Formula	Space group	System	Method	Result
KSe8	I-4m2	-	DFT-LDA	density of states within about 0.2 eV of the Fermi energy 0.316 states/eV per atom
K4Sb3	Cmcm	-	r2SCAN+rVV10	dip position in the reflection spectrum 470 nm; R at the reflectance dip 21 %
Cu2Mg2Zn	C2/c	-	DFT (r2SCAN)	volume per atom 15.7 Å³ per atom
Cs2F4OTe	Cmcm	conduction electrons	r2SCAN + SOC	thermopower S with 1e+18 carriers/cm³ at 900 K -784 μV/K; thermopower S with 1e+19 carriers/cm³ at 900 K -585 μV/K; thermopower S with 1e+20 carriers/cm³ at 900 K -386 μV/K; thermopower S with 1e+21 carriers/cm³ at 900 K -186 μV/K
BaFO2	Cm	-	DFT (r2SCAN)	onset of opposite-spin states below the top of the valence band 0.53 eV; width of the fully spin-polarized energy window above the CBM 4.32 eV
ordered WTe0.4Se0.4S1.2	P-6	-	HSE06+D3	volume per atom 19.1 Å³ per atom
Ag2BeBr2I2	Fmm2	-	DFT (PBEsol)	total (electronic + ionic) dielectric constant 6.4
In2MoPt9	P4/mmm	-	DFT (r2SCAN)	shortest Mo–Pt bond length 2.74 angstrom; nearest-neighbour Pt–Pt distance 2.74 angstrom; shortest Pt–In bond length 2.82 angstrom